First-principles data

| Formula | Symmetry | Method | Energy relative to the I4/mmm structure [meV/atom] |
|---|---|---|---|
| WNi3 | P63/mmc | EAM (force field) | 11.93 |